Calculated properties

Q: What does r2SCAN+U give for Bi7Fe3Ti3O21 in Cm, no. 8?
A: The electron band mass is 5.50 m₀.